DFT results

We ran optB86b-vdW on Na4AgBr5 [R-3m] and found that its total magnetic moment is 0.00 μB/formula unit.

When C3MgNb3 [I4132, No. 214] is calculated with r²SCAN, the total magnetic moment is 0.00 μB/formula unit.

When Mg2Ga2PN5 [P21] is calculated with r²SCAN+rVV10, the total magnetic moment is 0.00 μB/formula unit.

When Ba3Cu2Ga [P-3m1] is calculated with r²SCAN (remark: the magnetic order is undecided), the total magnetic moment is 0.41 μB/formula unit.

When PdAs2 [Pnnm] is calculated with r²SCAN, the total magnetic moment is 0.00 μB/formula unit.

When Se8TaV3 [P-6m2, No. 187] is calculated with r²SCAN+rVV10 (remark: the magnetic order is undecided), the total magnetic moment is 1.73 μB/formula unit.

We ran r²SCAN on NiPt6Si [Fm-3m, No. 225] and found that its total magnetic moment is 0.00 μB/formula unit.

We ran r²SCAN on monoclinic O6SbScSr2 and found that its total magnetic moment is 0.00 μB/formula unit.

When Li7N2F [C2/c] is calculated with PBE, the total magnetic moment is 0.00 μB/formula unit.

We ran r²SCAN+U on GaMnO8V2 [P-1, No. 2] and found that its total magnetic moment is 0.00 μB/formula unit.

When kagome Bi5CsTi3 is calculated with MS2, the total magnetic moment is 0.00 μB/formula unit.

When clinoferrosilite (iron(II) metasilicate) is calculated with r²SCAN+U, the total magnetic moment is 0.00 μB/formula unit.

When HfNS [P-3m1, No. 164] is calculated with r²SCAN+rVV10, the total magnetic moment is 0.00 μB/formula unit.

We ran LDA on plutonium disilicide (PuSi2) [P6/mmm, No. 191] (remark: not the ground state) and found that its total magnetic moment is 5.24 μB/formula unit.

We ran r²SCAN+U on Co2O5V [Cc, No. 9] and found that its total magnetic moment is 0.00 μB/formula unit.

We ran rev-vdW-DF2 on copper(II) aluminate spinel and found that its total magnetic moment is 1.00 μB/formula unit.

When Pd6S8Te [Fm-3m, No. 225] is calculated with r²SCAN+rVV10, the total magnetic moment is 0.00 μB/formula unit.

We ran OFR2 on CuIrPt6Si4 [P-43m, No. 215] and found that its total magnetic moment is 0.00 μB/formula unit.

We ran r²SCAN+rVV10 on SSiY2 [R-3m, No. 166] and found that its total magnetic moment is 0.00 μB/formula unit.

When IrLu2Os3 [P63/mmc, No. 194] is calculated with r²SCAN, the total magnetic moment is 0.00 μB/formula unit.

When BrFNi [P21/m, No. 11] is calculated with r²SCAN+rVV10 (remark: another spin order may be lower), the total magnetic moment is 2.00 μB/formula unit.

We ran r²SCAN on NiRh8 [I4/mmm, No. 139] and found that its total magnetic moment is 0.00 μB/formula unit.

We ran r²SCAN+U+rVV10 on CaMn(C3H2O4)2·4H2O [C2/c, No. 15] (remark: the magnetic order is undecided) and found that its total magnetic moment is 5.00 μB/formula unit.

When CaY2Ni3Sb3 [P3m1] is calculated with PBE, the total magnetic moment is 0.00 μB/formula unit.